Calculated properties

| crystal | space group | functional | La 5d projected DOS at the Fermi level (states/eV per La atom) | La 4f projected DOS at the Fermi level (states/eV per La atom) | Rh 4d projected DOS at the Fermi level (states/eV per Rh atom) | Zn 3d projected DOS at the Fermi level (states/eV per Zn atom) |
|---|---|---|---|---|---|---|
| monoclinic LaRhZn3 | P2_1/m, #11 | DFT-r2SCAN | 0.74 | 0.096 | 0.43 | 0.008 |